Simulation summary

Compound	Symmetry	Case	Method	Result
Y7In3C2	Cmmm	-	r²SCAN	2p-projected electron count per C site in the occupied bands 3.4; occupied C 2p band center relative to the Fermi level -2.29 eV
Sr2YBiO6	C2/m	-	r²SCAN	VB1–VB2 splitting 0.07 eV
RbMoF4	P21/c	-	r²SCAN+U	CBM effective mass 1.40 m_0
rubidium dihydrogen phosphite	P21/c	strontium atom occupying a rubidium lattice site, on the 4e position, fractional coordinates 0.05, 0.02, 0.23	HSE	(+1/−1) level relative to the valence band maximum 6.00 eV; (+1/−1) level's depth below the conduction band minimum 2.10 eV